DFT results

Sr2AlSbSe5 (Cmc2_1) / r2SCAN+rVV10 shifted to the HSE06 gap / calculated onset above band gap: 0.29 eV / onset of direct absorption at 10 per μm: 2.65 eV / direct absorption at 589 nm: 0.00 per μm / efficiency of an ideal solar cell 0.5 μm thick by direct absorption: 15.4 %
RbAg2PSe4 (I222) / r2SCAN+rVV10 shifted to the HSE06 gap / calculated onset above band gap: 1.19 eV / onset of direct absorption at 10 per μm: 3.01 eV / direct absorption at 589 nm: 0.28 per μm / efficiency of an ideal solar cell 0.5 μm thick by direct absorption: 9.2 %
CdGeAsP (Cc) / r2SCAN shifted to the HSE06 gap / calculated onset above band gap: 0.24 eV / onset of direct absorption at 10 per μm: 2.16 eV / direct absorption at 589 nm: 8.1 per μm / efficiency of an ideal solar cell 0.5 μm thick by direct absorption: 26.8 %
C10H8MnN6O4S2 (P-1) / r2SCAN+rVV10 shifted to the HSE06 gap / calculated onset above band gap: 0.07 eV / onset of direct absorption at 10 per μm: 2.13 eV / efficiency of an ideal solar cell 0.5 μm thick by direct absorption: 20.0 %
CsNaNpTe3 (cesium sodium neptunium telluride) (P2_1/m) / r2SCAN+rVV10 shifted to the HSE06 gap / calculated onset above band gap: 0.09 eV
Mg2In2Se5 (magnesium indium selenide) (P-3m1) / r2SCAN+rVV10 shifted to the HSE06 gap / calculated onset above band gap: 0.39 eV / onset of direct absorption at 10 per μm: 3.00 eV / direct absorption at 589 nm: 2.2 per μm / efficiency of an ideal solar cell 0.5 μm thick by direct absorption: 23.5 %
SrLa3Ti4O12 (P1) / r2SCAN+U shifted to the HSE06 gap / calculated onset above band gap: 0.15 eV / onset of direct absorption at 10 per μm: 1.77 eV / direct absorption at 589 nm: 34 per μm / efficiency of an ideal solar cell 0.5 μm thick by direct absorption: 25.4 %
In5P3S3 (Pmm2) / r2SCAN+rVV10 shifted to the HSE06 gap / calculated onset above band gap: 0.30 eV / onset of direct absorption at 10 per μm: 3.20 eV / direct absorption at 589 nm: 1.3 per μm / efficiency of an ideal solar cell 0.5 μm thick by direct absorption: 19.7 %
Mg2In2SeS4 (P-3m1) / r2SCAN+rVV10 shifted to the HSE06 gap / calculated onset above band gap: 0.81 eV / onset of direct absorption at 10 per μm: 3.39 eV / direct absorption at 589 nm: 0.66 per μm / efficiency of an ideal solar cell 0.5 μm thick by direct absorption: 18.4 %
Zr2Ir2BiSb (zirconium iridium bismuth antimonide) (Pm) / r2SCAN shifted to the HSE06 gap / calculated onset above band gap: 0.05 eV / onset of direct absorption at 10 per μm: 2.33 eV / direct absorption at 589 nm: 6.6 per μm / efficiency of an ideal solar cell 0.5 μm thick by direct absorption: 28.6 %
RbAuBr2Cl2 (C2/c) / r2SCAN+rVV10 shifted to the HSE06 gap / calculated onset above band gap: 0.06 eV / onset of direct absorption at 10 per μm: 2.50 eV / direct absorption at 589 nm: 0.00 per μm / efficiency of an ideal solar cell 0.5 μm thick by direct absorption: 12.4 %
Fe4Ti2O9 (iron titanium oxide) (Cc) / r2SCAN+U shifted to the HSE06 gap / calculated onset above band gap: 0.10 eV / onset of direct absorption at 10 per μm: 1.79 eV / direct absorption at 589 nm: 2.6 per μm / efficiency of an ideal solar cell 0.5 μm thick by direct absorption: 27.7 %
LiAgCuBr4 (lithium silver copper bromide) (Imma) / r2SCAN+rVV10 shifted to the HSE06 gap / calculated onset above band gap: 0.39 eV / onset of direct absorption at 10 per μm: 1.76 eV / direct absorption at 589 nm: 37 per μm / efficiency of an ideal solar cell 0.5 μm thick by direct absorption: 21.9 %
NaInNpCl6 (sodium indium neptunium chloride) (P-31c) / r2SCAN+rVV10 shifted to the HSE06 gap / calculated onset above band gap: 0.15 eV / onset of direct absorption at 10 per μm: 2.22 eV / direct absorption at 589 nm: 0.00 per μm / efficiency of an ideal solar cell 0.5 μm thick by direct absorption: 14.0 %
K2IrH2F8 (P21/c) / r2SCAN shifted to the HSE06 gap / calculated onset above band gap: 0.05 eV / onset of direct absorption at 10 per μm: 5.68 eV / direct absorption at 589 nm: 0.00 per μm / efficiency of an ideal solar cell 0.5 μm thick by direct absorption: 3.2 %
SbSeCl (Pnma) / r2SCAN+rVV10 shifted to the HSE06 gap / calculated onset above band gap: 0.17 eV / onset of direct absorption at 10 per μm: 2.99 eV / direct absorption at 589 nm: 0.00 per μm / efficiency of an ideal solar cell 0.5 μm thick by direct absorption: 13.9 %
Na2HfGeSe4 (P2/m) / r2SCAN shifted to the HSE06 gap / calculated onset above band gap: 1.03 eV / onset of direct absorption at 10 per μm: 2.21 eV / direct absorption at 589 nm: 4.3 per μm / efficiency of an ideal solar cell 0.5 μm thick by direct absorption: 11.3 %
Pr2Br5 (praseodymium bromide) (P2_1/m) / r2SCAN+rVV10 shifted to the HSE06 gap (remark: 4f levels left out) / calculated onset above band gap: 0.21 eV / onset of direct absorption at 10 per μm: 1.91 eV / direct absorption at 589 nm: 14 per μm / efficiency of an ideal solar cell 0.5 μm thick by direct absorption: 22.4 %
K2MnZr2S6 (C2/m) / r2SCAN+rVV10 shifted to the HSE06 gap / calculated onset above band gap: 0.15 eV / onset of direct absorption at 10 per μm: 2.61 eV / direct absorption at 589 nm: 0.00 per μm / efficiency of an ideal solar cell 0.5 μm thick by direct absorption: 15.7 %
Bi2MgMnO6 (bismuth magnesium manganese oxide) (P2_1/c) / r2SCAN+U shifted to the HSE06 gap / calculated onset above band gap: 0.35 eV / onset of direct absorption at 10 per μm: 3.58 eV / direct absorption at 589 nm: 0.00 per μm / efficiency of an ideal solar cell 0.5 μm thick by direct absorption: 6.5 %
PrErCu2O2S2 (P4mm) / r2SCAN shifted to the HSE06 gap (remark: 4f levels left out) / calculated onset above band gap: 0.06 eV / onset of direct absorption at 10 per μm: 3.69 eV / direct absorption at 589 nm: 0.00 per μm / efficiency of an ideal solar cell 0.5 μm thick by direct absorption: 8.8 %
CdSbSe2Cl (C2/m) / r2SCAN+rVV10 shifted to the HSE06 gap / calculated onset above band gap: 0.50 eV / onset of direct absorption at 10 per μm: 2.63 eV / direct absorption at 589 nm: 0.10 per μm / efficiency of an ideal solar cell 0.5 μm thick by direct absorption: 13.0 %
YPuS3 (Pnma) / r2SCAN shifted to the HSE06 gap / calculated onset above band gap: 0.12 eV / onset of direct absorption at 10 per μm: 1.59 eV / direct absorption at 589 nm: 6.9 per μm / efficiency of an ideal solar cell 0.5 μm thick by direct absorption: 28.1 %
SrCa3Mn3TiO12 (Amm2) / r2SCAN+U shifted to the HSE06 gap / calculated onset above band gap: 0.58 eV / onset of direct absorption at 10 per μm: 2.89 eV / direct absorption at 589 nm: 0.0056 per μm / efficiency of an ideal solar cell 0.5 μm thick by direct absorption: 9.5 %
NiSn3F9 (nickel tin fluoride) (Cc) / r2SCAN+U shifted to the HSE06 gap / calculated onset above band gap: 0.13 eV / onset of direct absorption at 10 per μm: 1.63 eV / efficiency of an ideal solar cell 0.5 μm thick by direct absorption: 23.3 %
K2MgSnPo4 (I-42m) / r2SCAN+rVV10 shifted to the HSE06 gap / calculated onset above band gap: 0.79 eV / onset of direct absorption at 10 per μm: 2.10 eV / direct absorption at 589 nm: 11 per μm / efficiency of an ideal solar cell 0.5 μm thick by direct absorption: 14.2 %
KCdSeF (P6_3mc) / r2SCAN+rVV10 shifted to the HSE06 gap / calculated onset above band gap: 0.01 eV / onset of direct absorption at 10 per μm: 3.09 eV / direct absorption at 589 nm: 0.00 per μm / efficiency of an ideal solar cell 0.5 μm thick by direct absorption: 10.8 %
KHfSe2F (P2_1/m) / r2SCAN+rVV10 shifted to the HSE06 gap / calculated onset above band gap: 0.38 eV / onset of direct absorption at 10 per μm: 2.53 eV / direct absorption at 589 nm: 0.00 per μm / efficiency of an ideal solar cell 0.5 μm thick by direct absorption: 11.3 %
copper zinc silicon selenide (Cu2ZnSiSe4) (Pmn2_1) / r2SCAN shifted to the HSE06 gap / calculated onset above band gap: 0.22 eV / onset of direct absorption at 10 per μm: 3.16 eV / direct absorption at 589 nm: 2.9 per μm / efficiency of an ideal solar cell 0.5 μm thick by direct absorption: 23.8 %
CrO3 (Pnma) / r2SCAN+rVV10 shifted to the HSE06 gap / calculated onset above band gap: 0.33 eV / onset of direct absorption at 10 per μm: 3.55 eV / direct absorption at 589 nm: 0.00 per μm / efficiency of an ideal solar cell 0.5 μm thick by direct absorption: 4.2 %
IrP2O7 (P-1) / r2SCAN shifted to the HSE06 gap / calculated onset above band gap: 0.04 eV / onset of direct absorption at 10 per μm: 1.85 eV / direct absorption at 589 nm: 22 per μm / efficiency of an ideal solar cell 0.5 μm thick by direct absorption: 22.5 %
RaSr2Bi2 (P-3m1) / r2SCAN+rVV10 shifted to the HSE06 gap / calculated onset above band gap: 0.23 eV / onset of direct absorption at 10 per μm: 2.00 eV / direct absorption at 589 nm: 16 per μm / efficiency of an ideal solar cell 0.5 μm thick by direct absorption: 27.8 %